Hf3Rh4In [R-3m, #166], O_i^×, 32-atom cell by r2SCAN -> largest displacement of a host atom 0.540 Å
MgIn8Bi6 [R-3, #148], In_i^×, 30-atom cell by r2SCAN -> largest displacement of a host atom 0.898 Å